Computed values

compound & space group & functional & remark & result \\
\hline
zincblende GaN & F-43m & PET-OMat-S (machine-learned potential) & - & unit cell volume 94.06 Å³; number of formula units Z 4 \\
rhombohedral MgZnGe2O6 & R3 & DFT (r2SCAN) & - & unit cell volume (hexagonal axes) 293.5 Å³; number of formula units Z 3 \\
monoclinic Ag3Zn & C2/m & PET-OMat-S (machine-learned potential) & - & unit cell volume (Z = 2) 136.7 Å³ \\
tetragonal InB3As2Sb2 & P-4m2 & DFT (PBEsol) & - & unit cell volume (Z = 1) 151.4 Å³; volume per atom 18.93 Å³ \\
tetragonal CsSn4O8 & I4/m & DFT (r2SCAN) & - & unit cell volume (26 atoms) 382.5 Å³ \\
SbOBr & P4/nmm & PET-OMat-S+D3(BJ) (machine-learned potential) & - & unit cell volume (Z = 2) 118.6 Å³; volume per atom 19.76 Å³ \\
cubic FePd3B & Pm-3m & DFT (r2SCAN) & - & unit cell volume 69.85 Å³; number of formula units Z 1 \\
tetragonal Ba2HgP2 & I4/mmm & LAK & - & unit cell volume (10 atoms) 367.6 Å³ \\
orthorhombic TcBr3 & Fddd & r2SCAN+rVV10 & - & unit cell volume 1670 Å³; number of atoms in the cell 64; volume per atom 26.10 Å³ \\
monoclinic Al3GaSe4TeS & Pm & DFT (r2SCAN) & - & unit cell volume 562.2 Å³; number of atoms in the cell 20 \\
monoclinic Zr2TiMoSi4 & Pm & PET-MAD-S 1.6 (machine-learned potential) & - & unit cell volume (Z = 1) 127.1 Å³ \\
orthorhombic LaSc2O4 & Cmcm & DFT (r2SCAN) & - & unit cell volume (28 atoms) 356.4 Å³ \\
Mg2TaN3 & Cmc21 & DFT (PBEsol) & - & unit cell volume (24 atoms) 314.8 Å³; volume per atom 13.12 Å³ \\
rhombohedral In3Al2P2Sb3 & R3m & DFT (PBEsol) & - & unit cell volume (hexagonal axes) 854.3 Å³; number of formula units Z 3; volume per atom 28.48 Å³ \\
trigonal ThAl4C4 & P-3m1 & DFT (r2SCAN) & - & unit cell volume 118.5 Å³; number of formula units Z 1 \\
orthorhombic TaCu2 & Fmmm & vdW-DF-cx & - & unit cell volume (12 atoms) 163.6 Å³ \\
Cs2PbO2 & P-1 & MACE-MPA-0 (machine-learned potential) & - & unit cell volume 606.9 Å³; number of atoms in the cell 20; volume per atom 30.35 Å³ \\
trigonal Tl2BiAsSnS6 & P3 & SevenNet-l3i5 (machine-learned potential) & - & unit cell volume (Z = 1) 306.7 Å³ \\
HoFeO3 & Pnma & DFT (r2SCAN) & - & unit cell volume (20 atoms) 221.2 Å³ \\
Ag2GeO3 & P212121 & DFT (PBEsol) & - & unit cell volume (Z = 4) 336.4 Å³; volume per atom 14.02 Å³ \\
InAlCl4 & P21/c & DFT (r2SCAN) & - & unit cell volume (24 atoms) 716.2 Å³ \\
tetragonal SrPbBr4 & P4/mmm & MS1 & - & unit cell volume (6 atoms) 205.3 Å³ \\
tetragonal MnFeNi4Cu2N2 & I4/mmm & hybrid DFT (HSE06) & not the ground state; doubtful & unit cell volume (20 atoms) 223.8 Å³; volume per atom 11.19 Å³ \\
tetragonal W4GeSi & I422 & DFT (r2SCAN) & - & unit cell volume (12 atoms) 177.8 Å³ \\
monoclinic CaFeOTe & P2_1/m & DFT (r2SCAN) & - & unit cell volume 164.0 Å³; number of atoms in the cell 8 \\
hexagonal K6OS2 & P-62m & r2SCAN+rVV10 & - & unit cell volume (9 atoms) 231.4 Å³ \\
RbCoZn3F9 & P1 & PBE+U & - & unit cell volume (Z = 2) 524.2 Å³; volume per atom 18.72 Å³ \\
orthorhombic WS3 & Imma & HISS & - & unit cell volume 301.0 Å³; number of formula units Z 4 \\
Mg2BiPO6 & Cmcm & hybrid DFT (HSE06) & - & unit cell volume 492.9 Å³; number of formula units Z 4; volume per atom 12.32 Å³ \\
trigonal GaAlNP & P3m1 & PET-OMAD-S (machine-learned potential) & - & unit cell volume (Z = 1) 61.77 Å³ \\
rhombohedral K6NbSbSe8 & R3 & PET-MAD-S 1.6 (machine-learned potential) & - & unit cell volume (hexagonal axes, Z = 3) 1569 Å³ \\
tetragonal CaCo2SiSb & I4mm & DFT (PBEsol) & - & unit cell volume (Z = 2) 166.7 Å³ \\